- Sr2Ni2As2N (C2/m, no. 12), +1% [001] uniaxial strain: SevenNet-l3i5 (machine-learned potential) cell volume per atom 20 Å^3/atom